LaMgCo (space group Cmcm); DFT-r2SCAN; mean Bader basin volume (La) 25.6 Å³; mean Bader basin volume (Mg) 24.7 Å³; mean Bader basin volume (Co) 22.9 Å³
SrTlO2Br (space group P21/m), (010) surface, 8.7 Å film; DFT-HSE06; surface electron affinity 2.93 eV
BaMg3Sn2 (space group C2/m, #12); HSE06+SOC; undoped Seebeck coefficient (best conducting, 300 K) 16 μV/K; undoped Seebeck coefficient (best conducting, 600 K) 22 μV/K; undoped Seebeck coefficient (best conducting, 900 K) 28 μV/K; undoped Seebeck coefficient (second, 300 K) 14 μV/K; undoped Seebeck coefficient (second, 600 K) 24 μV/K; undoped Seebeck coefficient (second, 900 K) -8 μV/K
Ca3Ni4Si4 (space group Immm, #71); DFT-r2SCAN; interband ε2 (3 eV) 6.8; interband ε2 (5 eV) 6.0